Computed values

Task: estimate the PET-MAD-S 1.6 (machine-learned potential) result for In5P2AsSb2 (R3m).
Answer: lowest optical phonon at the zone centre (negative if imaginary) 28.87 cm⁻¹, mean lattice thermal conductivity at 300 K 10.58 W/(m K), lattice thermal conductivity across the c axis at 300 K 11.83 W/(m K) and mean lattice thermal conductivity at 300 K with a single isotope of each element 10.62 W/(m K)